Calculated properties

Hg1 P1 Rb1 [No. 129]
functional: LDA
unit cell volume: 156.3 Å³
number of atoms in the cell: 6